Computed values

r²SCAN+rVV10 gives cubic AlP(110) on a tetragonal CuGaS$_2$(110) substrate a hole barrier from AlP into CuGaS$_2$ of -0.47 eV. r²SCAN+rVV10 with HSE06 band edges gives tetragonal SnO$_2$(101) on a rhombohedral CaPtF$_6$(11$\bar{2}$0) substrate a hole barrier from SnO$_2$ into CaPtF$_6$ of 0.725 eV and an electron barrier from CaPtF$_6$ into SnO$_2$ of -1.07 eV. r²SCAN+rVV10 with HSE06 band edges predicts that stannite Cu$_2$CdGeTe$_4$(110) on a monoclinic As$_2$S$_3$(010) substrate has a hole barrier from Cu$_2$CdGeTe$_4$ into As$_2$S$_3$ of 1.50 eV and an electron barrier from As$_2$S$_3$ into Cu$_2$CdGeTe$_4$ of -0.68 eV. r²SCAN+rVV10 with HSE06 band edges gives 2H-AgAlO$_2$(10$\bar{1}$0) on a rock-salt NiO(100) substrate a hole barrier from AgAlO$_2$ into NiO of -1.14 eV and an electron barrier from NiO into AgAlO$_2$ of -2.90 eV. r²SCAN+rVV10 with HSE06 band edges predicts that R-3m KDyS2(10-14) on R3m GeTe(11-20) (remark: 4f levels left out) has a hole barrier from KDyS$_2$ into GeTe of -1.50 eV and an electron barrier from GeTe into KDyS$_2$ of 0.95 eV. r²SCAN+rVV10 with HSE06 band edges gives R-3c GaF3(0001) on R-3c TeO3(0001), fit 3 a hole barrier from GaF$_3$ into TeO$_3$ of -1.95 eV and an electron barrier from TeO$_3$ into GaF$_3$ of 2.67 eV. r²SCAN+rVV10 with HSE06 band edges gives cubic SrO(100) on a monoclinic AlNbO$_4$(20$\bar{1}$) substrate, lattice match 2 a hole barrier from SrO into AlNbO$_4$ of 0.723 eV and an electron barrier from AlNbO$_4$ into SrO of 0.382 eV. r²SCAN+rVV10 gives cubic CuBr(100) on a cubic GaAs(100) substrate, lattice match 2 (remark: not checked against measurements) a hole barrier from CuBr into GaAs of 0.69 eV and an electron barrier from GaAs into CuBr of 0.64 eV. Experiment gives the interface of GaAs with CuBr a valence band offset of 0.85 eV (GaAs's edge is the higher, photoemission) and a conduction band offset of 0.74 eV (in size, photoemission). r²SCAN+rVV10 with HSE06 band edges gives trigonal SrSb$_2$O$_6$(10$\bar{1}$2) on a cubic Si(100) substrate a hole barrier from SrSb$_2$O$_6$ into Si of -3.93 eV and an electron barrier from Si into SrSb$_2$O$_6$ of -0.193 eV. r²SCAN+rVV10 with HSE06 band edges predicts that cubic SrTiO$_3$(100) on an orthorhombic SrBi$_2$Ta$_2$O$_9$(100) substrate has a hole barrier from SrTiO$_3$ into SrBi$_2$Ta$_2$O$_9$ of 0.120 eV and an electron barrier from SrBi$_2$Ta$_2$O$_9$ into SrTiO$_3$ of -0.280 eV. r²SCAN+rVV10 with HSE06 band edges predicts that half-Heusler NbFeSb(110) on a cubic ZnSe(110) substrate has a hole barrier from NbFeSb into ZnSe of 1.81 eV and an electron barrier from ZnSe into NbFeSb of 0.73 eV. r²SCAN+rVV10 with HSE06 band edges predicts that hexagonal WSe$_2$(0001) on a cubic PbTiO$_3$(100) substrate has a hole barrier from WSe$_2$ into PbTiO$_3$ of 0.95 eV and an electron barrier from PbTiO$_3$ into WSe$_2$ of -0.34 eV.